Within DFT-HSE06, AgPdSnS4 in Imma, no. 74 is found to have a theoretical bandgap energy of 0.00 eV.